Simulation summary

r²SCAN with HSE06 band edges run on rhombohedral Y3IrO6 [No. 148], O-site N, on the 18f position with (x, y, z) = (0.03, 0.2, 0.89) (remark: further charges may be stable) finished: emission bandwidth at 300 K for electron capture by a center of charge 0 = 0.57 eV
r2SCAN run on a-SiO2/(Mg,In)Ox/a-HfO2 (Mg:In = 75:25 in the interlayer) (remark: a learned potential made the glass) finished: shift in threshold voltage = -0.371 V, thickness increase = 1.69 Å, ΔE per cation vs. crystalline oxide = 0.147 eV
r²SCAN with HSE06 band edges run on CuHg2GaS4 [I-4], S vacancy, in the growth that favours it most (remark: further charges may be stable) finished: defect formation energy ΔHD,q (q = +2, EF = EV) = 0.56 eV, defect formation energy ΔHD,q (q = 0, EF = EV) = 1.29 eV, defect formation energy ΔHD,q (q = -1, EF = EV) = 2.61 eV, defect formation energy ΔHD,q (q = -2, EF = EV) = 3.81 eV
r²SCAN+rVV10 run on hexagonal yttrium disilicide (10-10)/orthorhombic calcium stannate (010) junction (remark: this method failed a lab check: work of separation) finished: W_sep = 2.05 J/m2